Computed values

trigonal GaGeO3 (P-31m) by Boltzmann equation in r²SCAN -> Wigner coherence term as a fraction of the total lattice thermal conductivity at 300 K (r2SCAN, Boltzmann transport) 1.58 %, lattice thermal conductivity anisotropy κ_max/κ_min at 300 K (r2SCAN) 1.49, r2SCAN phonon thermal conductivity κ_ph in the direction of poorest heat conduction at 300 K 20.13 W m⁻¹ K⁻¹, mean fractional phonon linewidth ⟨Γ/ω⟩ at T = 300 K from r²SCAN 1.3 %, direction-averaged lattice contribution to the thermal conductivity at 300 K from Boltzmann transport theory at the r2SCAN level 26.73 W m⁻¹ K⁻¹